Simulation summary

indium(III) phosphide by PET-MAD-S 1.6 (machine-learned potential) -> cell volume 205.7 Å³, number of formula units Z 4